DFT results

NaInSe2(10-14) [R-3m, no. 166] by r²SCAN+rVV10 -> specific surface energy 0.4 J m⁻²
GdMg2Co(010) [Cmcm, no. 63] by r2SCAN -> specific surface energy 0.9 J m⁻²
antiperovskite Ti3InC [Pm-3m], (310) surface by r2SCAN -> specific surface energy 2.4 J m⁻²
Sc3Ru2Cu [P4/mmm], (110) surface, 6.8 Å film by r²SCAN+rVV10 -> specific surface energy 2.2 J m⁻²
Ti4NbGa3(100) [I4/mmm, no. 139], 10.9 Å thick layer by PET-OMAD-S (machine-learned potential) -> specific surface energy 1.8 J m⁻²
Zn2HfTiN4 [Pc], (201) surface by r2SCAN -> specific surface energy 1.8 J m⁻²
Hg3Mo8Se16(11-20) [R3m, no. 160] by r²SCAN+rVV10 (remark: perhaps lowered by a distortion) -> specific surface energy 1.4 J m⁻²
Ag2CdSnSeS3(010) [Cm, no. 8] by r2SCAN (remark: perhaps lowered by a distortion) -> specific surface energy 0.4 J m⁻²
Ti3V2O9(11-4) [C2/c, no. 15], top layer 2 O (out of Ti2O9), then Ti2O7 (out of Ti2O9) and Ti2V4 by r²SCAN+U -> specific surface energy 1.1 J m⁻²
CaAl2Ge2O8(10-10) [P-3, no. 147], top layer half a layer of CaO2, then AlGeO by r2SCAN -> specific surface energy 1.1 J m⁻²
ordered Hf0.5Ti0.5N(11-20) [R-3m, no. 166], 7.7 Å thick layer by PET-OMAD-S (machine-learned potential) -> specific surface energy 2.8 J m⁻²
CaPd3Si2 [C2/m], (001) surface by r2SCAN -> specific surface energy 1.4 J m⁻²